Co1 Pd1 Pt2 in P4/mmm, tetragonal was studied in DFT-r2SCAN, where its net magnetic moment per formula unit equals 3.06 μB.
Within DFT-PBEsol, Al4 Co3 in I4/mmm, tetragonal (remark: another spin order may be lower) is found to have a net magnetic moment per formula unit of 2.34 μB.
Within DFT-r2SCAN, AlO2H in R-3m is found to have a net magnetic moment per formula unit of 0.00 μB.
Mn1 N5 Zr3 in P2_1/m, monoclinic was studied in DFT-r2SCAN, where its net magnetic moment per formula unit equals 0.00 μB.
Within HSEsol, Pt4CoNi5 in P4/mmm (remark: another spin order may be lower) is found to have a net magnetic moment per formula unit of 8.39 μB.
Within r²SCAN+U, Ag2 Ni2 O5 Ti1 in Pm, monoclinic (remark: the magnetic order is undecided) is found to have a net magnetic moment per formula unit of 2.0 μB.
Within DFT-r2SCAN, O5 Pb1 Ti2 in Pmmn, orthorhombic is found to have a net magnetic moment per formula unit of 0.00 μB.
Within vdW-DF-cx, AsS3 in P6 is found to have a net magnetic moment per formula unit of 0.00 μB.